DFT results

HSE predicts that trigonal SrRhOsO<sub>6</sub> in P312 has a calculated band gap of 1.07 eV.
HSE gives Ba2PdOsO6 in C2/m a calculated band gap of 1.05 eV.